Computed values

## monoclinic CuTh2Te6 (P2_1/m)
r²SCAN+rVV10 results
ratio of the highest to the middle plasma frequency: 16.1